* magnesium molybdenum oxide (Mg4Mo2O9) [#15]: r2SCAN+DMFT at 600 K, paramagnetic largest instantaneous local moment along one axis by DMFT 1.61 μB, paramagnet's largest lasting local moment along one axis by DMFT 0.86 μB